compound; symmetry; theory; electron-phonon coupling strength from r²SCAN with any correction for spin-orbit interaction
antiperovskite La3InN; Pm-3m; linear response in r2SCAN; 0.33